Calculated properties

| Crystal | Space group | Functional | Plasma energy ħω_p [eV] | Root-mean-square Fermi velocity [×10⁵ m/s] | ρ·λ [×10⁻¹⁶ Ω m²] | Lowest plasma frequency ω<sub>p</sub> [eV] | max. plasma freq. [eV] | ρλ product along the best axis [×10⁻¹⁶ Ω m²] |
|---|---|---|---|---|---|---|---|---|
| La<sub>2</sub>MnRh<sub>3</sub>Sb<sub>4</sub> | P-4m2 | DFT (r2SCAN) | 3.38 | 4.72 | 22.3 | 1.83 | 3.94 | 16.8 |
| NaAuGa<sub>3</sub> | I4mm | DFT (r2SCAN) | 6.55 | 9.42 | 11.3 | 6.46 | 6.74 | 11.2 |